First-principles data

Crystal & Symmetry & System & Method & Basal-plane resistivity scaling figure of merit (ρ$_{0λ}$) [10⁻¹⁶ Ω m²] & ρλ along the c-axis [10⁻¹⁶ Ω m²] & ΔE vs. the undeformed cell [meV/atom] & Average in-plane stress (tensile positive) [GPa] \\
\hline
rhombohedral Ba$_2$N (barium nitride) & #166 & +2% biaxial strain in the (0001) plane & GGA-PBEsol & 24.36 & 90.18 & 4.747 & 1.204 \\